Calculated properties

Calculations on La2(CN2)3 [R-3c] with r2SCAN+rVV10 yield a total magnetic moment per formula unit of 0.00 μB.
With DFT (PBEsol), we obtain for MnWV4 [F-43m] (remark: another spin order may be lower) a total magnetic moment per formula unit of 1.69 μB.
Calculations on PbFe2SnO6 [Fm-3m] with AM05 (remark: another spin order may be lower) yield a total magnetic moment per formula unit of 6.61 μB.
Calculations on PtTeSe [P3m1] with r2SCAN+D4 yield a total magnetic moment per formula unit of 0.00 μB.
With r2SCAN+rVV10, we obtain for Cd3Zn2Se4S [Imm2] a total magnetic moment per formula unit of 0.00 μB.
With PBE+U, we obtain for Rb3PdMnO4 [Cmcm] a total magnetic moment per formula unit of 0.00 μB.
Calculations on Nb2AlB2 [P4/mbm] with r2SCAN meta-GGA yield a total magnetic moment per formula unit of 0.00 μB.
With r2SCAN+rVV10, we obtain for BaPbO2 [C2/c] a total magnetic moment per formula unit of 0.00 μB.
Calculations on Cs4RuO4 [I4/m] with BEEF-vdW (remark: not the ground state) yield a total magnetic moment per formula unit of 2.00 μB.
With DFT (PBEsol), we obtain for Mn6Co5Ge [Cmmm] a total magnetic moment per formula unit of 24.59 μB.
Calculations on Ca2CoMnO5 [Pnma] with r2SCAN+U yield a total magnetic moment per formula unit of 0.00 μB.
Calculations on Mg3CuS4 [P-6m2] with DFT (PBE) yield a total magnetic moment per formula unit of 0.00 μB.
With r2SCAN meta-GGA, we obtain for Cr3Re2C3 [P-6m2] a total magnetic moment per formula unit of 0.00 μB.
With r2SCAN+rVV10, we obtain for LaSbTe3 [P2/m] a total magnetic moment per formula unit of 0.00 μB.
Calculations on β-Mn-type Mo3Al2C with DFT (PBEsol) yield a total magnetic moment per formula unit of 0.00 μB.
With DFT (PBEsol), we obtain for Ba2Nd2Cd2H [I-4] (remark: 4f moments left out) a total magnetic moment per formula unit of 0.00 μB.
Calculations on Au2(SO4)3 [I4_1/a] with r2SCAN+rVV10 yield a total magnetic moment per formula unit of 0.00 μB.
With r2SCAN meta-GGA, we obtain for Hf24In7Ga8B24 [P321] a total magnetic moment per formula unit of 0.00 μB.
With DFT (PBEsol), we obtain for Ru2CuCo2 [Cm] (remark: another spin order may be lower) a total magnetic moment per formula unit of 2.01 μB.
Calculations on Ti3AlCrN5 [Cm] with DFT-LDA (remark: another spin order may be lower) yield a total magnetic moment per formula unit of 1.09 μB.
With r2SCAN meta-GGA, we obtain for CuBe2BS4 [Pmn2_1] a total magnetic moment per formula unit of 0.00 μB.
With r2SCAN+U, we obtain for K2NiPdF6 [P4/mbm] a total magnetic moment per formula unit of 0.00 μB.
Calculations on Sr3Nb2As4 [C2/c] with r2SCAN meta-GGA yield a total magnetic moment per formula unit of 1.84 μB.
With r2SCAN meta-GGA, we obtain for Au4Si [I-42m] a total magnetic moment per formula unit of 0.00 μB.